{"formula": "K2Pb(OH)6 (10-11)", "sg": "R-3, No. 148", "case": "terminated by H over O, from the bulk band edges", "xc": "DFT (r2SCAN)", "surface electron affinity [eV]": 3.3}
{"formula": "fcc In", "xc": "DFT (r2SCAN)", "reflectance (450 nm) [%]": 90, "reflectance (550 nm) [%]": 89, "reflectance (633 nm) [%]": 90, "reflectance (650 nm) [%]": 90}
{"formula": "BaSrMgP2", "sg": "Cmc2_1, No. 36", "xc": "HSE06 + SOC", "undoped Seebeck coefficient with scattering by density of states (900 K) [μV/K]": -724}
{"formula": "I-42d AgInS2(110)/Pnma GeS(100) junction", "xc": "r2SCAN+rVV10", "work of separation [J/m²]": 0.34, "shortest distance across [Å]": 2.73, "interface dipole [eV]": 0.57}